{"formula": "Ba3 Bi4 Zn2", "sg": "C2/m", "xc": "r2SCAN+rVV10", "total DOS at the Fermi energy calculated with SOC [per eV per atom]": 0.36}
{"formula": "ScHf2Zr4", "sg": "R-3m", "xc": "r2SCAN", "total DOS at the Fermi energy calculated with SOC [per eV per atom]": 0.88, "atomisation energy per atom including spin-orbit effects [eV/atom]": 5.46}
{"formula": "C1 Sc4 Sn2", "sg": "I4/mmm", "xc": "r2SCAN", "total DOS at the Fermi energy calculated with SOC [per eV per atom]": 0.06}
{"formula": "Ta2CrMn3", "sg": "R-3m", "xc": "r2SCAN", "total DOS at the Fermi energy calculated with SOC [per eV per atom]": 0.72, "atomisation energy per atom including spin-orbit effects [eV/atom]": 4.76}
{"formula": "Cu1 Ni2 Sn4", "sg": "R-3m", "xc": "r2SCAN", "total DOS at the Fermi energy calculated with SOC [per eV per atom]": 0.33}
{"formula": "Np4 Pa1 S10", "sg": "I4/m", "xc": "r2SCAN", "total DOS at the Fermi energy calculated with SOC [per eV per atom]": 0.36}
{"formula": "Cu1 Sb1 Te1", "sg": "C2/m", "xc": "r2SCAN+rVV10", "total DOS at the Fermi energy calculated with SOC [per eV per atom]": 0.09}
{"formula": "Ba1 Bi1 Pd2 Sb1", "sg": "P2_1/m", "xc": "r2SCAN+rVV10", "total DOS at the Fermi energy calculated with SOC [per eV per atom]": 0.48}
{"formula": "W3Ru", "sg": "Pm-3n", "xc": "r2SCAN", "total DOS at the Fermi energy calculated with SOC [per eV per atom]": 1.10, "atomisation energy per atom including spin-orbit effects [eV/atom]": 7.11}
{"formula": "Sc1 Te5", "sg": "Cm", "xc": "r2SCAN+rVV10", "total DOS at the Fermi energy calculated with SOC [per eV per atom]": 0.25}
{"formula": "La2NiPd3Sb4", "sg": "P-4m2", "xc": "r2SCAN", "total DOS at the Fermi energy calculated with SOC [per eV per atom]": 0.40}
{"formula": "Au1 Ti2 Zr1", "sg": "Ama2", "xc": "r2SCAN", "total DOS at the Fermi energy calculated with SOC [per eV per atom]": 0.70}